Calculated properties

formula  space group  case  lab value  theory  remark  result
chalcopyrite cadmium germanium diarsenide  -  +1.5% uniaxial strain parallel to [110]  -  PBEsol  -  strain energy 1.303 meV/atom; applied uniaxial stress (σ > 0 for tension) 1.105 GPa
orthorhombic V2O5 (divanadium pentoxide)  Fdd2, no. 43  -  -  G₀W₀@r2SCAN  -  minimum vertical band gap from one-shot GW with spin-orbit coupling 4.64 eV; calculated G₀W₀+SOC gap difference Eg(direct) − Eg(fundamental) 0.00 eV
monoclinic AsCa3P  P21/c, no. 14  -  -  HSE06 + SOC  -  intrinsic Seebeck coefficient along the direction of highest electrical conductivity at 900 K 670 μV/K; intrinsic Seebeck coefficient along the least conductive principal axis at 900 K -641 μV/K
orthorhombic NdNi2In intermetallic  Pmma, no. 51  (001)-oriented surface, top layer In, then Nd  -  r²SCAN  -  E_vac − EF 3.76 eV
rhombohedral ZrSnO3 (zirconium tin oxide)  R-3, no. 148  -  -  HSE06  -  calculated direct band gap 4.06 eV; calculated band gap with SOC 3.15 eV
tetragonal potassium azide  I4/mcm, no. 140  -  -  r²SCAN  -  electron Fröhlich parameter αe 5.26; polaron binding energy E_pol (electron) 177 meV; polaron mass for electrons 5.7 m_0; Fröhlich electron-phonon coupling parameter for holes 6.83; mean energy of the longitudinal polar phonons 31 meV
AuSc3N2  P63/mmc  -  -  r²SCAN  -  R at λ = 450 nm 19 %; R at λ = 550 nm 41 %; R at λ = 633 nm 50 %; R at λ = 650 nm 51 %
2H-SiC  P63mc  +1% uniaxial strain along [11-20]  unstrained SiC (3C, F-43m): smallest direct gap = 6.0 eV (298 K)  HSE06  -  calculated smallest direct gap 4.999 eV
monoclinic ordered Sr0.5Ca0.5SnTe2  P2/m, no. 10  holes  -  HSE06 + SOC  -  maximum PF/τ at 300 K with a Seebeck coefficient of at least 100 μV/K in magnitude 2.0 ×10¹⁰ W/(m K² s); maximum PF/τ at 600 K with a Seebeck coefficient of at least 100 μV/K in magnitude 12 ×10¹⁰ W/(m K² s)
CsFe2PdBr8  P1  -  -  r2SCAN+U+rVV10  -  hole effective mass along a direction 3° from [110] 2.5 m_0; hole effective mass along a direction 3° from [1−10] 3.9 m_0
monoclinic NbSbSe4  P2/c, no. 13  -  -  r2SCAN+rVV10  -  formation energy from the elements -0.60 eV per atom
In4SbTe3  I4/mmm  -  -  r2SCAN+rVV10  -  real part of the dielectric function at 633 nm 10; imaginary permittivity ε″ at 633 nm 18
NiAs-type IrSn  P63/mmc, no. 194  neutral Ir-site vacancy (V_Ir), Ir-rich regime  -  r²SCAN  -  E_f (unrelaxed) 0.84 eV; change in total magnetic moment 0.0 Bohr magnetons
orthorhombic MgRuSn2 intermetallic  Cmcm, no. 63  -  -  r²SCAN  -  mean Mg Bader volume 6.8 Å³; mean Ru Bader volume 24.2 Å³; mean Sn Bader volume 24.1 Å³
β-In0.25Ga1.75O3/β-Ga2O3, strained to β-In0.25Ga1.75O3 (010)  -  -  -  a dielectric-dependent hybrid + SOC  this method failed a lab check: barrier for holes  valence band offset ΔEv (positive if lower in β-Ga2O3) -0.071 eV
tetragonal TiCrN2 (titanium chromium nitride)  P4/mmm, no. 123  -  -  PBEsol+SOC  -  magnetization M 0.62 μ_B/atom
cubic spinel cobalt ferrite  -  at 1.5 GPa  CoFe2O4 (cubic spinel, Fd-3m) at ambient pressure: density = 5.236 g/cm³ (ceramic, 298 K, X-ray density); CoFe2O4 (spinel, Fd-3m) at ambient pressure: a = 8.38 Å (298 K)  r²SCAN  -  unit cell dimension a 8.420 Å; volumetric mass density 5.221 g/cm^3; mean NN distance 1.977 Å; minimum first-shell distance around Fe 2.032 Å; largest Fe–ligand distance in the first coordination shell 2.032 Å; volume change -0.788 %
tetragonal ordered Sc3In0.25Al0.75  P4/mmm, no. 123  -  -  r²SCAN  -  occupation n_3p per Al atom 2.8; barycentre of the filled part of the Al 3p band referenced to the Fermi energy -1.83 eV
LiAgScAlSe4  Aem2  -  -  r²SCAN  -  total energy with respect to the I-4-ordered phase 55.17 meV/atom
monoclinic Sc2S3 (discandium trisulfide)  C2/m, no. 12  -  -  r²SCAN  -  phonon free energy at 50 K 42 meV/atom; phonon free energy at 100 K 41 meV/atom; phonon free energy at 200 K 28 meV/atom; phonon free energy at 298 K 6 meV/atom; phonon free energy at 600 K -102 meV/atom; phonon free energy at 1000 K -305 meV/atom
tetragonal CaIrGa3 intermetallic  I4mm, no. 107  -  -  r²SCAN  -  lightness (L*) 86; a* -3; CIE 1976 b* coordinate 12; C* 13
Ag5Te2Se  C2/c  -  -  r2SCAN+rVV10  -  N(EF) with SOC 0.51 per eV per atom
monoclinic C2H7AsO2  C2/c, no. 15  -  -  r2SCAN+rVV10  -  mh* (11° from c) 2.1 m_0; mh* (∥ b) 14 m_0; hole effective mass at 11° from the normal to the bc plane 22 m_0
trigonal As2Pb2Po5  P-3m1, no. 164  -  -  r2SCAN+rVV10  -  real part of the dielectric function at 633 nm -43; imaginary permittivity ε″ at 633 nm 27
trigonal EuGe3I8  P3m1, no. 156  -  -  r2SCAN+rVV10  -  Js 0.18 T
tetragonal Eu4OSb2  I4/mmm, no. 139  -  -  r2SCAN+rVV10  -  formation energy from the elements -1.84 eV per atom
tetragonal FeAl3 (iron trialuminide)  P42/mnm, no. 136  -  -  r²SCAN  -  energy offset between the first and second valence bands 0.00 eV
TaNb2Co8Al  R3m  +0.5% uniaxial strain along [0001]  -  MACE-MPA-0 (machine-learned potential)  -  volume per atom 12.5 A^3/atom
monoclinic Am3TaO6 (americium tantalum oxide)  P21/c, no. 14  -  -  r²SCAN  -  Js 1.60 T
SrCaO4  C2  -  -  PBEsol  -  volume per atom 13.7 A^3/atom
Sc3Si5  P-62m  -  -  HSE06  -  lowest optical phonon frequency at Γ (imaginary shown as negative) 139.9 cm^-1
Fd-3m SrPd2(100) on P42/nmc HfO2(001)  -  -  -  r2SCAN+rVV10  -  shortest film–substrate distance 2.27 Å; interfacial dipole -0.650 eV